[r2SCAN+D4] IrTe6I3 [R-3c]: cell volume (hexagonal axes) = 2100 Å³, number of formula units Z = 6
[SevenNet-0+D3(BJ) (machine-learned potential)] Ga6Te2Se3S [P3m1, No. 156]: cell volume = 307.2 Å³, number of atoms in the cell = 12
[r2SCAN+D4] PtCOI2 [P-1]: cell volume = 299.9 Å³, number of formula units Z = 2
[r2SCAN+U] Ni3TeO6 [R3, No. 146]: cell volume (hexagonal axes) = 312.9 Å³, number of atoms in the cell = 30